{"formula": "Au2CsF7", "sg": "C2/c", "xc": "r2SCAN shifted to the HSE06 gap", "photon energy at which the direct absorption coefficient reaches 1 μm⁻¹ [eV]": 4.20, "calculated absorption onset relative to the band gap [eV]": 0.19, "photon energy at which the direct absorption coefficient reaches 10 μm⁻¹ [eV]": 5.05, "direct-transition absorption coefficient α(589 nm) [per μm]": 0.00, "photovoltaic efficiency limit of a 0.5 μm film from direct optical transitions [%]": 0.0}
{"formula": "Li2Sn(OH)6·2H2O", "sg": "P2_1/c", "xc": "r2SCAN+rVV10 shifted to the HSE06 gap", "photon energy at which the direct absorption coefficient reaches 1 μm⁻¹ [eV]": 6.59, "calculated absorption onset relative to the band gap [eV]": 0.26, "photon energy at which the direct absorption coefficient reaches 10 μm⁻¹ [eV]": 7.09, "direct-transition absorption coefficient α(589 nm) [per μm]": 0.00, "photovoltaic efficiency limit of a 0.5 μm film from direct optical transitions [%]": 0.0}
{"formula": "Cs3BaGe2Cl9", "sg": "P-3m1", "xc": "r2SCAN+rVV10 shifted to the HSE06 gap", "photon energy at which the direct absorption coefficient reaches 1 μm⁻¹ [eV]": 3.34, "calculated absorption onset relative to the band gap [eV]": 0.02, "photon energy at which the direct absorption coefficient reaches 10 μm⁻¹ [eV]": 3.65, "direct-transition absorption coefficient α(589 nm) [per μm]": 0.00, "photovoltaic efficiency limit of a 0.5 μm film from direct optical transitions [%]": 2.0}
{"formula": "Sb2O3", "sg": "C2/m", "xc": "r2SCAN+rVV10 shifted to the HSE06 gap", "photon energy at which the direct absorption coefficient reaches 1 μm⁻¹ [eV]": 4.01, "calculated absorption onset relative to the band gap [eV]": 0.12, "photon energy at which the direct absorption coefficient reaches 10 μm⁻¹ [eV]": 4.14, "direct-transition absorption coefficient α(589 nm) [per μm]": 0.00, "photovoltaic efficiency limit of a 0.5 μm film from direct optical transitions [%]": 0.0}
{"formula": "BiLuO3", "sg": "R3c", "xc": "r2SCAN shifted to the HSE06 gap", "photon energy at which the direct absorption coefficient reaches 1 μm⁻¹ [eV]": 4.45, "calculated absorption onset relative to the band gap [eV]": 0.19, "photon energy at which the direct absorption coefficient reaches 10 μm⁻¹ [eV]": 4.47, "direct-transition absorption coefficient α(589 nm) [per μm]": 0.00, "photovoltaic efficiency limit of a 0.5 μm film from direct optical transitions [%]": 0.0}
{"formula": "ordered MgI0.5Br1.5", "sg": "P-3m1", "xc": "r2SCAN+rVV10 shifted to the HSE06 gap", "photon energy at which the direct absorption coefficient reaches 1 μm⁻¹ [eV]": 5.29, "calculated absorption onset relative to the band gap [eV]": 0.03, "photon energy at which the direct absorption coefficient reaches 10 μm⁻¹ [eV]": 6.04, "direct-transition absorption coefficient α(589 nm) [per μm]": 0.00, "photovoltaic efficiency limit of a 0.5 μm film from direct optical transitions [%]": 0.0}
{"formula": "Rb5KI6", "sg": "C2/m", "xc": "r2SCAN shifted to the HSE06 gap+SOC", "photon energy at which the direct absorption coefficient reaches 1 μm⁻¹ [eV]": 4.71, "calculated absorption onset relative to the band gap [eV]": 0.09, "photon energy at which the direct absorption coefficient reaches 10 μm⁻¹ [eV]": 5.60, "direct-transition absorption coefficient α(589 nm) [per μm]": 0.00, "photovoltaic efficiency limit of a 0.5 μm film from direct optical transitions [%]": 0.0}
{"formula": "C6H4AgNO2", "sg": "P21/c", "xc": "r2SCAN+rVV10 shifted to the HSE06 gap", "photon energy at which the direct absorption coefficient reaches 1 μm⁻¹ [eV]": 3.74, "calculated absorption onset relative to the band gap [eV]": 0.08, "photon energy at which the direct absorption coefficient reaches 10 μm⁻¹ [eV]": 4.82, "direct-transition absorption coefficient α(589 nm) [per μm]": 0.00, "photovoltaic efficiency limit of a 0.5 μm film from direct optical transitions [%]": 0.4}
{"formula": "HoPmRb2S4", "sg": "P2/m", "xc": "r2SCAN+rVV10 shifted to the HSE06 gap", "remark": "4f levels left out", "photon energy at which the direct absorption coefficient reaches 1 μm⁻¹ [eV]": 3.65, "calculated absorption onset relative to the band gap [eV]": 0.51, "photon energy at which the direct absorption coefficient reaches 10 μm⁻¹ [eV]": 3.80, "direct-transition absorption coefficient α(589 nm) [per μm]": 0.00, "photovoltaic efficiency limit of a 0.5 μm film from direct optical transitions [%]": 0.8}
{"formula": "KHI", "sg": "R3m", "xc": "r2SCAN shifted to the HSE06 gap+SOC", "photon energy at which the direct absorption coefficient reaches 1 μm⁻¹ [eV]": 5.19, "calculated absorption onset relative to the band gap [eV]": 0.02, "photon energy at which the direct absorption coefficient reaches 10 μm⁻¹ [eV]": 5.64, "direct-transition absorption coefficient α(589 nm) [per μm]": 0.00, "photovoltaic efficiency limit of a 0.5 μm film from direct optical transitions [%]": 0.0}
{"formula": "CsNbO8P2", "sg": "P2_1/c", "xc": "r2SCAN shifted to the HSE06 gap", "photon energy at which the direct absorption coefficient reaches 1 μm⁻¹ [eV]": 5.19, "calculated absorption onset relative to the band gap [eV]": 0.00, "photon energy at which the direct absorption coefficient reaches 10 μm⁻¹ [eV]": 5.45, "direct-transition absorption coefficient α(589 nm) [per μm]": 0.00, "photovoltaic efficiency limit of a 0.5 μm film from direct optical transitions [%]": 0.0}
{"formula": "Fr2AsBr5", "sg": "I4mm", "xc": "r2SCAN+rVV10 shifted to the HSE06 gap", "photon energy at which the direct absorption coefficient reaches 1 μm⁻¹ [eV]": 3.60, "calculated absorption onset relative to the band gap [eV]": 0.24, "photon energy at which the direct absorption coefficient reaches 10 μm⁻¹ [eV]": 3.64, "direct-transition absorption coefficient α(589 nm) [per μm]": 0.00, "photovoltaic efficiency limit of a 0.5 μm film from direct optical transitions [%]": 0.8}